1. InAlN2 in P3m1, -1% biaxial strain in the (10-10) plane: GGA-PBEsol strain-induced change in total energy 2.693 meV per atom, mean in-plane stress σ∥ (positive = tensile) -3.180 GPa
2. cubic NbC, +3% biaxial strain in the (001) plane, other dimensions held: MEAM (force field) strain-induced change in total energy 46.88 meV per atom, mean in-plane stress σ∥ (positive = tensile) 19.40 GPa